Calculated properties

GeSbSe [C2/m] by r²SCAN+rVV10 => elastic stiffness constant C11 38.4 GPa, elastic stiffness constant C12 9.9 GPa, elastic stiffness constant C13 9.4 GPa, elastic stiffness constant C22 77.2 GPa, elastic stiffness constant C23 16.6 GPa, elastic stiffness constant C33 52.1 GPa
Rb2ZnF6 [Fm-3m] by r²SCAN => elastic stiffness constant C11 32.6 GPa, elastic stiffness constant C12 15.0 GPa, elastic stiffness constant C44 10.1 GPa
Ag2InSc4Zn [R-3m] by r²SCAN => elastic stiffness constant C11 143 GPa, elastic stiffness constant C12 62.8 GPa, elastic stiffness constant C13 44.3 GPa, elastic stiffness constant C33 155 GPa, elastic stiffness constant C44 29.2 GPa, elastic stiffness constant C14 -18.0 GPa
GaLa3 [Pm-3m] by r²SCAN => elastic stiffness constant C11 56.6 GPa, elastic stiffness constant C12 33.5 GPa, elastic stiffness constant C44 21.6 GPa
FeTiZn [I4mm] by r²SCAN => elastic stiffness constant C11 132 GPa, elastic stiffness constant C12 127 GPa, elastic stiffness constant C13 85.5 GPa, elastic stiffness constant C33 179 GPa, elastic stiffness constant C44 68.4 GPa, elastic stiffness constant C66 70.1 GPa
Ti [Ibam] by r²SCAN => elastic stiffness constant C11 149 GPa, elastic stiffness constant C12 94.2 GPa, elastic stiffness constant C13 72.2 GPa, elastic stiffness constant C22 159 GPa, elastic stiffness constant C23 82.6 GPa, elastic stiffness constant C33 208 GPa
Ga4PdPtSc2 [Amm2] by r²SCAN => elastic stiffness constant C11 158 GPa, elastic stiffness constant C12 114 GPa, elastic stiffness constant C13 78.1 GPa, elastic stiffness constant C22 210 GPa, elastic stiffness constant C23 80.9 GPa, elastic stiffness constant C33 218 GPa
C11H12ClO4P [P-1] by r²SCAN+rVV10 => elastic stiffness constant C24 -3.3 GPa, elastic stiffness constant C25 1.4 GPa, elastic stiffness constant C26 -3.2 GPa, elastic stiffness constant C34 4.7 GPa, elastic stiffness constant C35 1.0 GPa, elastic stiffness constant C36 -0.4 GPa